Computed values

crystal & symmetry & functional & result \\
\hline
BaAg2GeSe2S2 & C2, no. 5 & r2SCAN & powder d 12.4 pm/V; largest d with pump and harmonic polarised alike 18.0 pm/V; Miller ratio 0.072 pm/V \\
Sn2IF3 & C2221, no. 20 & r2SCAN & powder d 0.25 pm/V; largest d with pump and harmonic polarised alike 0.35 pm/V; Miller ratio 0.006 pm/V \\
ordered Hf0.5Ti0.5O2 & P1, no. 1 & r2SCAN & powder d 2.22 pm/V; largest d with pump and harmonic polarised alike 3.93 pm/V; Miller ratio 0.027 pm/V \\
ZnIn2Se4 (zinc indium selenide) & I-4, no. 82 & r2SCAN & powder d 33.4 pm/V; largest d with pump and harmonic polarised alike 45.6 pm/V; Miller ratio 0.165 pm/V \\
Mg2ZnWN4 & I-42m & r2SCAN & powder d 6.51 pm/V; largest d with pump and harmonic polarised alike 8.90 pm/V; Miller ratio 0.087 pm/V \\
langasite-type SNGS & - & r2SCAN & powder d 0.63 pm/V; largest d with pump and harmonic polarised alike 0.91 pm/V; Miller ratio 0.051 pm/V \\
Sr2GaAlS5 & Cmc21 & r2SCAN & powder d 3.85 pm/V; largest d with pump and harmonic polarised alike 6.84 pm/V; Miller ratio 0.054 pm/V \\
Pb3ZrTi2O9 & Pmm2, no. 25 & r2SCAN & powder d 14.0 pm/V; largest d with pump and harmonic polarised alike 17.2 pm/V; Miller ratio 0.124 pm/V \\
MgGa2SiN4 & I-42m, no. 121 & r2SCAN & powder d 2.86 pm/V; largest d with pump and harmonic polarised alike 3.91 pm/V; Miller ratio 0.053 pm/V \\
Cs2Al2As2O7 & Imm2, no. 44 & r2SCAN & powder d 1.06 pm/V; largest d with pump and harmonic polarised alike 1.62 pm/V; Miller ratio 0.184 pm/V \\
tetragonal lutetium pyrogermanate & - & r2SCAN & powder d 0.00 pm/V; largest d with pump and harmonic polarised alike 0.00 pm/V \\
Sr5Zr3F22 & P21212, no. 18 & r2SCAN & powder d 0.00 pm/V; largest d with pump and harmonic polarised alike 0.00 pm/V; Miller ratio 0.001 pm/V \\
ordered ZnTe0.5Se0.5 & I-42d, no. 122 & r2SCAN & powder d 29.9 pm/V; largest d with pump and harmonic polarised alike 40.9 pm/V; Miller ratio 0.126 pm/V \\
Ca2BiSbO6 & R3, no. 146 & r2SCAN & powder d 3.88 pm/V; largest d with pump and harmonic polarised alike 5.81 pm/V; Miller ratio 0.094 pm/V \\
wurtzite ZnO & P63mc & r2SCAN & powder d 11.3 pm/V; largest d with pump and harmonic polarised alike 23.2 pm/V; Miller ratio 0.295 pm/V \\
Nd3CuGeS7 & P63, no. 173 & r2SCAN & powder d 3.68 pm/V; largest d with pump and harmonic polarised alike 4.29 pm/V; Miller ratio 0.017 pm/V \\